La3V2N6 (I4/mmm)
functional: PET-OMat-S (machine-learned potential)
ΔHf: -1.36 eV per atom

K3BS3 (P21/c)
functional: r²SCAN+rVV10
ΔHf: -1.24 eV per atom

CuSiF6·4H2O (P21/c)
functional: r²SCAN+U+rVV10
ΔHf: -1.83 eV per atom

Ag3ZrF8 (Pm-3m)
functional: r2SCAN
ΔHf: -2.37 eV per atom

CsLiO2Cl (Cm)
functional: SOGGA
ΔHf: -1.19 eV per atom

Nb3Ru2Au (P4/mmm)
functional: r2SCAN
ΔHf: -0.20 eV per atom

KNaAs3 (Fddd)
functional: r2SCAN
ΔHf: -0.46 eV per atom

Mg2Rh (Cmcm)
functional: r2SCAN
ΔHf: -0.40 eV per atom